{"compound": "Sc0.5Al1.5O3", "space_group": "R-3c", "system": "disordered solid solution", "method": "HSE06", "calculated band gap [eV]": 6.57}
{"compound": "hexagonal diplatinum silicide (Pt2Si)", "space_group": "P-62m", "method": "HSE06", "calculated band gap [eV]": 0.00}